Calculations on MnCoRuSn (Pmmm) with DFT (PBEsol) yield a unit cell volume of 55.52 Å³ and a number of formula units Z of 1.

With r2SCAN meta-GGA, we obtain for Zr3TiHf2Ge4 (Amm2) a conventional cell volume (20 atoms) of 374.0 Å³.